Calculated properties

[r2SCAN meta-GGA] potassium yttrium carbonate (KY(CO3)2) (No. 15): cell volume per atom = 13.0 Å^3/atom
[HSEsol] P-phase sodium niobate: E_form = -2.65 eV atom⁻¹; vs expt.: formation enthalpy -1315.9 kJ/mol, or -2.7277 eV/atom (298 K)
[r2SCAN+U] NaCu2UCl8 (P-1): b-axis electron effective mass = 7.1 m0
[r2SCAN+rVV10] Ba2GaSb2 (No. 72): electric field gradient V_zz at Ba = -1.83 ×10²¹ V/m², Ba-site field-gradient asymmetry parameter = 0.94, Ba quadrupolar coupling magnitude = 10.5 MHz, highest zero-field quadrupole resonance frequency of the Ba nuclei = 5.95 MHz, electric field gradient V_zz at Ga = -0.29 ×10²¹ V/m², Ga-site field-gradient asymmetry parameter = 0.40
[r2SCAN with HSE06 band edges] Ga3O3(PO4) (No. 160), Li_i defect: (+/0) level relative to the valence band maximum = 5.37 eV, donor ionization energy (+/0) = 0.06 eV
[r2SCAN+rVV10 with HSE06 band edges] ordered In0.5Al0.5As (No. 160), Fe_In defect: ZPL (h⁺ capture at q = -1) = 0.82 eV, relaxation energy for hole capture in charge state -1 = 0.07 eV, PL peak position for radiative hole capture by the -1 charge state = 0.75 eV, spectral width of the emission at T = 300 K (h⁺ capture, initial q = -1) = 0.14 eV
[r2SCAN+U] Bi2NiMnO6 (P21/c), (10-1) surface, ending in half a plane of O over half a plane of O, O, Bi2NiMn, O, 2 O, 2 O and O: specific surface energy = 0.94 J/m²
[r2SCAN+rVV10] TiSb2 (110)/Sn (100) junction: ideal work of separation (W_sep) = 1.52 J/m², shortest interatomic distance across the interface = 2.88 Å, interfacial contact potential = 0.571 eV
[TASK] RhAsSe (No. 198), at 10 gigapascals: calculated bandgap = 1.37 eV
[HSE06 hybrid DFT] La4Rh3 (No. 220), neutral Rh_i defect, supercell size: 28 atoms, chemical potential limit: Rh-rich (remark: doubtful: it includes the strain energy of another functional's geometry): ΔE_f = -0.05 eV
[r2SCAN+rVV10 shifted to the HSE06 gap] Er2H2I3Cl (P3m1): RI (long-wavelength limit) = 2.25, high-frequency relative permittivity = 5.06, RI at 589 nm = 2.34, long-wavelength Δn = 0.048, 589 nm birefringence = 0.062, Abbe number (ν_d) = 19
[r2SCAN meta-GGA] TlCoNbSe3 (No. 11): ⟨q_Bader⟩(Tl) = 0.59 e, ⟨q_Bader⟩(Co) = 0.36 e, ⟨q_Bader⟩(Nb) = 1.58 e, ⟨q_Bader⟩(Se) = -0.85 e
[HSE06 hybrid DFT] MgScIr4Ga2 (P4/mmm), neutral Mg vacancy, 32-atom cell: density of electronic states g(E) within roughly 0.4 eV on either side of the Fermi level = 0.227 states/eV per atom
[r2SCAN+rVV10] Bi3AsTe6 (No. 160): energy above hull (E_hull) = 21 meV/atom, cohesive energy (E_coh) = 2.75 eV atom⁻¹, mass per unit volume = 7.33 g/cm3, SOC-corrected formation energy = -0.123 eV atom⁻¹
[r2SCAN + SOC] lutetium oxybromide (LuOBr) (No. 129), holes: peak thermoelectric power factor per relaxation time at 300 K = 7.9 ×10¹⁰ W/(m K² s), peak thermoelectric power factor per relaxation time at 600 K = 18 ×10¹⁰ W/(m K² s), peak thermoelectric power factor per relaxation time at 900 K = 32 ×10¹⁰ W/(m K² s)
[r2SCAN meta-GGA] Y2In3Si2 (No. 12): ħω_p (intraband, unscreened) = 4.30 eV, lowest principal unscreened plasma frequency = 3.81 eV, first (lowest) plasmon energy = 13.41 eV, −ε_1/ε_2 at 633 nm = 0.08, α_s (opaque sample) = 37 %, daylight transmittance of a 10 nm film = 16 %